Simulation summary

[r2SCAN] Ni₂Pd₄Zn (C2/m, No. 12): electric field gradient V_zz at Ni = -5.31 ×10²¹ V/m², asymmetry parameter of the electric field gradient at Ni = 0.64, Ni quadrupolar coupling magnitude = 20.8 MHz, max. NQR freq. (Ni) = 11.1 MHz, electric field gradient V_zz at Zn = 1.47 ×10²¹ V/m², asymmetry parameter of the electric field gradient at Zn = 0.59
[r2SCAN] PtInF₇ (P2₁/c, No. 14): electric field gradient V_zz at In = -5.47 ×10²¹ V/m², asymmetry parameter of the electric field gradient at In = 0.62, In quadrupolar coupling magnitude = 102 MHz, max. NQR freq. (In) = 16.5 MHz
[r2SCAN] Ru₃Ge₇ (Im3̄m, No. 229): electric field gradient V_zz at Ru = -8.77 ×10²¹ V/m², asymmetry parameter of the electric field gradient at Ru = 0.00, Ru quadrupolar coupling magnitude = 97.5 MHz, max. NQR freq. (Ru) = 29.3 MHz
[r2SCAN] Am(HF)(BF₄)₂F (P2₁/m, No. 11): electric field gradient V_zz at H = 3.11 ×10²¹ V/m², asymmetry parameter of the electric field gradient at H = 0.03, H quadrupolar coupling magnitude = 0.215 MHz, max. NQR freq. (H) = 0.163 MHz
[r2SCAN] Ti₅Ga (P6̄2m, No. 189): electric field gradient V_zz at Ga = -1.35 ×10²¹ V/m², asymmetry parameter of the electric field gradient at Ga = 0.00, Ga quadrupolar coupling magnitude = 5.56 MHz, max. NQR freq. (Ga) = 2.78 MHz
[r2SCAN] SrNiGaGe₂ (I4̄m2, No. 119): electric field gradient V_zz at Sr = 0.31 ×10²¹ V/m², asymmetry parameter of the electric field gradient at Sr = 0.00, Sr quadrupolar coupling magnitude = 2.32 MHz, max. NQR freq. (Sr) = 0.387 MHz, electric field gradient V_zz at Ni = 0.02 ×10²¹ V/m², electric field gradient V_zz at Ga = -3.51 ×10²¹ V/m²
[r2SCAN] Nb₆NiCu (I4/mmm, No. 139): electric field gradient V_zz at Ni = 1.08 ×10²¹ V/m², asymmetry parameter of the electric field gradient at Ni = 0.00, Ni quadrupolar coupling magnitude = 4.24 MHz, max. NQR freq. (Ni) = 2.12 MHz, electric field gradient V_zz at Cu = -1.36 ×10²¹ V/m², asymmetry parameter of the electric field gradient at Cu = 0.00
[r2SCAN] Y₃Cu₇Al₂ (R3̄m, No. 166): electric field gradient V_zz at Al = -1.40 ×10²¹ V/m², asymmetry parameter of the electric field gradient at Al = 0.00, Al quadrupolar coupling magnitude = 4.95 MHz, max. NQR freq. (Al) = 1.48 MHz